triclinic C12H20 (space group P-1) was studied in r²SCAN+rVV10 shifted to the HSE06 gap, where its refractive index at 589 nm (at 20° from a) equals 1.65, its refractive index at 589 nm (at 19° from b) equals 1.65 and its refractive index at 589 nm (at 25° from c) equals 1.80.